DFT results

Formula, Space group, Functional, Remark, Energy relative to the composition-weighted average of Zr₂IrPtCu₂Al₂ and Zr₂CoPtCu₂Al₂ in their P4̄m2 forms [meV atom⁻¹]
Zr₄CoIrPt₂Cu₄Al₄, I4̄2m, HSE, doubtful: it includes the strain energy of another functional's geometry, -2.888